Simulation summary

compound, symmetry, system, functional, remark, result
rhombohedral Sr-Pd-In compound Sr3Pd7In2, "R-3m, rhombohedral", -, r2SCAN meta-GGA, -, shear modulus 34.8 GPa; Young's modulus 92.3 GPa; Poisson ratio 0.32; density 8.25 g/cm³; hydrostatic bulk modulus 86.9 GPa; universal anisotropy index 0.38
monoclinic TiW2NiSi4 (titanium tungsten nickel silicide), "Pm, monoclinic", +2.4% uniaxial strain along [010], PET-OMat-S (machine-learned potential), doubtful: it relaxed to a cell whose proportions differ from the given one's by over 8%, "energy relative to the unstrained cell 3.442 meV/atom; uniaxial stress, positive in tension 3.590 GPa"